Computed values

* ZnB4O7 (Cmcm), at 600 K: DFT-r2SCAN cubic force at classical thermal amplitudes (% of harmonic) 14, percentage contribution of four-phonon processes to the scattering of heat-carrying phonons 7, percentage of lattice thermal conductivity from wave-like tunnelling 11
* Zr2MoO6 (P-1, No. 2), temperature: 300 K: r²SCAN+U cubic force at classical thermal amplitudes (% of harmonic) 13, percentage contribution of four-phonon processes to the scattering of heat-carrying phonons 2, percentage of lattice thermal conductivity from wave-like tunnelling 2
* KPrSiSe4 (P2_1, No. 4), temperature: 600 K: r²SCAN+rVV10 cubic force at classical thermal amplitudes (% of harmonic) 26, percentage contribution of four-phonon processes to the scattering of heat-carrying phonons 18, percentage of lattice thermal conductivity from wave-like tunnelling 39
* Zn2V3O8 (P1, No. 1), temperature: 300 K: r²SCAN+U cubic force at classical thermal amplitudes (% of harmonic) 16, percentage contribution of four-phonon processes to the scattering of heat-carrying phonons 8, percentage of lattice thermal conductivity from wave-like tunnelling 6
* MnCrAsO6 (P4_2nm, No. 102), temperature: 300 K: r²SCAN+U cubic force at classical thermal amplitudes (% of harmonic) 12, percentage contribution of four-phonon processes to the scattering of heat-carrying phonons 2, percentage of lattice thermal conductivity from wave-like tunnelling 1
* MnPd2 (Pnma, No. 62), temperature: 600 K: DFT-r2SCAN cubic force at classical thermal amplitudes (% of harmonic) 26, percentage contribution of four-phonon processes to the scattering of heat-carrying phonons 13, percentage of lattice thermal conductivity from wave-like tunnelling 16
* Zr2Ru3Sb2 (R3m, No. 160), temperature: 600 K: DFT-r2SCAN cubic force at classical thermal amplitudes (% of harmonic) 18, percentage contribution of four-phonon processes to the scattering of heat-carrying phonons 10, percentage of lattice thermal conductivity from wave-like tunnelling 3
* LiBeP (P4/nmm, No. 129), temperature: 600 K: DFT-r2SCAN cubic force at classical thermal amplitudes (% of harmonic) 27, percentage contribution of four-phonon processes to the scattering of heat-carrying phonons 22, percentage of lattice thermal conductivity from wave-like tunnelling 10